DFT results

formula & space group & system & method & remark & result & experiment \\
\hline
Ca4Ag3Bi8 & P-4m2 & - & r2SCAN+rVV10 & - & NN Ag–Bi separation 2.83 angstrom; NN Ca–Ag separation 3.18 angstrom; Bi–Bi nearest-neighbor distance 3.27 angstrom; NN Ca–Bi separation 3.31 angstrom & - \\
Cd2Zn2Se3Te & R3m & - & HSE06 hybrid DFT & - & volume 27.5 Å³ per atom & - \\
Tl6SI4 & P4/mnc & - & r2SCANh & - & calculated Eg^dir 2.42 eV & band gap 2.04 eV \\
NaBiWTeO8 & I-4 & - & r2SCAN meta-GGA & - & me* (∥ ab) 1.9 m0; c-axis electron effective mass 13 m0 & - \\
Cd2ZnSe3 & Imm2 & - & PET-OMAD-S (machine-learned potential) & - & formation energy from the elements -0.60 eV per atom & - \\
YScSe3 & C2/m & magnesium dopant on an yttrium site (MgY) & DD-RSH-CAM & further charges may be stable & acceptor ionization energy (0/-1) 0.06 eV; charge-state transition level (0/-1) under the CBM 1.64 eV & - \\
InB3As2SbP & Pm & - & PET-MAD-S 1.6 (machine-learned potential) & - & bulk modulus 74 GPa & - \\
Pb3Zr2TiO9 & Cm & - & r2SCAN meta-GGA & signs depend on the cell's orientation & linear electro-optic coefficient r21 3.51 pm/V; linear electro-optic coefficient r62 -2.98 pm/V; linear electro-optic coefficient r31 0.81 pm/V; linear electro-optic coefficient r13 -0.42 pm/V & - \\
TlHf2BTe2 & P-3m1 & - & r2SCAN+rVV10 & - & volume 23.4 Å³ per atom & - \\
Sr2Mg3Al & P63/mmc & - & r2SCAN meta-GGA & - & bulk modulus 31 GPa & - \\
a-ZrO2 with a Cd3Hf metal gate & - & - & r2SCAN meta-GGA & a learned potential made the glass; this method failed a lab check: effective work function on HfO₂ & effective work function of the metal on the dielectric 3.790 eV & - \\
CrMn2SbN & P4/mmm & - & r2SCAN meta-GGA & - & magnitude of the Mn quadrupole coupling constant 64.2 MHz; highest-frequency Mn NQR line 19.1 MHz; Vzz at the Sb nucleus -1.98 ×10²¹ V/m²; EFG asymmetry (Sb) 0.00; magnitude of the Sb quadrupole coupling constant 26.0 MHz; highest-frequency Sb NQR line 7.80 MHz & - \\
AlB2-type LuB2 & P6/mmm & - & r2SCAN meta-GGA & - & E-modulus 415 GPa & - \\
Bi4In2S9 & P-3c1 & sulfur self-interstitial (S_i), under the most favorable growth conditions for the defect & r2SCAN+rVV10 with HSE06 band edges & further charges may be stable & ΔEf(q = 0) with the Fermi energy at the VBM 0.54 eV & - \\
Rb3In10Sb7 & Cc & - & HSE06 hybrid DFT & - & calculated Eg^dir 0.51 eV & - \\
LuRhO3 & Pnma & - & r2SCAN meta-GGA & - & elastic modulus c44 39.8 GPa; elastic modulus c55 134 GPa; elastic modulus c66 81.2 GPa & - \\
alpha-quartz SiO2 & P3221 & vacancy of Si next to interstitial H & HSE06 hybrid DFT & v_Si(-3) may not be converged & association energy for (V_Si-H_i)′′ formed from V_Si′′′ + H_i^• (> 0 is attractive) 5.62 eV & - \\
Ta-terminated Ta2N (0001)/Mo (110) interface & - & - & r2SCAN+rVV10 & - & W_sep 6.36 J/m^2; work of adhesion (capped at twice the metal surface energy) 6.36 J/m^2; contact angle θ 27.6 deg; interface spacing 2.25 angstrom & - \\
SrMn2H6 & P6/mmm & - & r2SCAN meta-GGA & without LO-TO splitting & ω_max(Γ) 1358 cm⁻¹ & - \\
Y2Si2O7 & P21/c & - & HSE06 hybrid DFT & - & calculated electronic band gap 7.03 eV & - \\
Ca3Zn2Al4 & C2/m & - & r2SCAN meta-GGA & - & electronic DOS at the Fermi energy 0.33 per eV per atom & - \\
LaCuAlGe2 & I-4m2 & - & r2SCAN meta-GGA & - & spectral reflectance R(λ) at 450 nm 51 %; spectral reflectance R(λ) at 550 nm 56 %; spectral reflectance R(λ) at 633 nm 55 %; spectral reflectance R(λ) at 650 nm 55 % & - \\
bcc W (110)/As2O5 (110) stack & - & - & r2SCAN+rVV10 & this method failed a lab check: work of separation & W_sep 2.54 J/m^2 & - \\
Nb3VSe10 & Pm & - & HSE06+D3(BJ) & - & calculated electronic band gap 0.36 eV & - \\
Zr2Ag on β-Ga2O3(001) & - & - & r2SCAN with HSE06 band edges & this method failed its lab check & electron barrier height -0.01 eV; hole barrier height 4.19 eV & - \\
ScCoPdGa & F-43m & - & r2SCAN meta-GGA & - & electronic DOS at the Fermi energy 0.30 per eV per atom & - \\
Ni6SnSb & P4/mmm & - & r2SCAN meta-GGA & - & orbital-resolved DOS at EF for Ni 3d (eV⁻¹ per Ni atom) 0.47; orbital-resolved DOS at EF for Sn 5s (eV⁻¹ per Sn atom) 0.006; orbital-resolved DOS at EF for Sn 5p (eV⁻¹ per Sn atom) 0.24; orbital-resolved DOS at EF for Sb 5s (eV⁻¹ per Sb atom) 0.008; orbital-resolved DOS at EF for Sb 5p (eV⁻¹ per Sb atom) 0.35 & - \\
IrWO6 & P21/c & at 600 K & r2SCAN meta-GGA & - & percentage ratio of third-order to harmonic forces under classical thermal sampling 19; percent of heat-carrying phonon scattering due to four-phonon processes 14; percent of lattice heat conduction due to interband phonon tunneling 13 & - \\
LiInAs & P-3m1 & - & r2SCAN meta-GGA & - & formation energy from the elements -0.57 eV per atom & - \\
CaLaFeTaO6 & Pc & - & r2SCAN+U & - & F_vib(50 K) 58 meV/atom; F_vib(100 K) 56 meV/atom; F_vib(200 K) 45 meV/atom; F_vib(298 K) 26 meV/atom; F_vib(600 K) -69 meV/atom; F_vib(1000 K) -253 meV/atom & - \\
LaZn2Ga2 & I4/mmm & - & r2SCAN meta-GGA & - & reflectance dip wavelength 510 nm; reflectivity at the bottom of the spectral dip 55 % & - \\
Ho3CrO6 & R-3 & - & HSE06 hybrid DFT & - & highest zone-centre vibrational wavenumber from HSE06, excluding the LO shift 651 cm⁻¹; IR intensity of the strongest mode (HSE06) 1704 km/mol per formula unit; ΣI_IR/V (all modes, HSE06) 58.16 km/mol per Å³; HSE06 IR intensity ratio I_max/ΣI 22 % & - \\